We ran HSE06 on monoclinic barium zinc iron fluoride (Ba2ZnFe2F14) (#7) and found that its calculated E_gap is 1.85 eV.
When monoclinic GaAl2N2As (#8) is calculated with r2SCAN, the volumetric mass density is 4.510 g/cm³, the average distance from each atom to its closest neighbor is 1.998 Å, the a is 11.25 Å, the lattice parameter b is 3.403 Å, the cell length c is 4.787 Å and the interaxial angle β in the conventional cell is 114.4 °.
We ran r²SCAN with HSE06 band edges on an Y-on-Ge antisite defect in cubic pyrochlore Y2Ge2O7 (remark: further charges may be stable) and found that its ZPL energy for electron capture by the 0 charge state is 3.91 eV, its lattice relaxation energy for electron capture by the 0 charge state is 1.21 eV, its average phonon energy for electron capture in charge state 0 is 64 meV, its S (Huang–Rhys, lower bound) for e⁻ capture at q = 0 is 18.9, its classical ΔEb for nonradiative electron capture at charge 0 is 1.50 eV and its luminescence peak if a centre of charge 0 captures an electron radiatively is 2.70 eV.
We ran HSE06+BSE on RbK2TlBr4 (P2/m) and found that its refractive index n at 589 nm with electron-hole interaction is 2.012.
We ran r2SCAN on Bi and Ge on each other's sites in Bi2GeO5 (Cmc21) (charge: 0) and found that its energy cost of swapping two nearby atoms is 1.84 eV.
When MoTiSiC3 (P3m1) is calculated with r2SCAN, the average DOS within approximately ±0.2 eV of the Fermi level is 0.396 states/eV per atom.
We ran RPA+ on r²SCAN's orbitals on F interstitial migration in titanium oxide (TiO2) (anatase, charge state -1) (remark: this method missed its lab check) and found that its energy barrier for migration in three dimensions is 0.16 eV.
When tetragonal potassium tin bromide (K3Sn2Br7) (#139) is calculated with r²SCAN+rVV10 shifted to the HSE06 gap, the ordinary refractive index at 589 nm is 2.53 and the c-axis refractive index at 589 nm is 2.27.
We ran r²SCAN+rVV10 on the (100) surface of CaSb2O4 (C2/m) (ending in Sb over SbO2) and found that its Δz of surface Sb (positive away from the slab center) is 0.01 Å.
We ran HSE06 with spin–orbit coupling on free carriers (electrons) in orthorhombic HfP2S6 (#43) and found that its Seebeck coefficient at 600 K and a carrier concentration of 1e+18 cm⁻³ is -704 μV/K, its Seebeck coefficient at 600 K and a carrier concentration of 1e+19 cm⁻³ is -505 μV/K, its Seebeck coefficient at 600 K and a carrier concentration of 1e+20 cm⁻³ is -308 μV/K and its Seebeck coefficient at 600 K and a carrier concentration of 1e+21 cm⁻³ is -117 μV/K.
We ran r²SCAN+U on CrCmO3 (Pnma) and found that its E_above_hull is 0.0 meV/atom, its volumetric mass density is 10.05 g/cm³, its total magnetization is 0.00 μB per formula unit and its formation energy with SOC is -3.051 eV per atom.
When La2IrGe2 (C2/m) is calculated with r2SCAN, the La 5d partial density of states at the Fermi level per eV per La atom is 0.67, the La 4f partial density of states at the Fermi level per eV per La atom is 0.086, the Ir 5d partial density of states at the Fermi level per eV per Ir atom is 0.56, the Ge 4s partial density of states at the Fermi level per eV per Ge atom is 0.018 and the Ge 4p partial density of states at the Fermi level per eV per Ge atom is 0.45.